r2SCAN+rVV10 gives K6MgAu8 (Immm, No. 71) a shear elastic modulus of 17 GPa and a modulus of elasticity in tension of 46 GPa.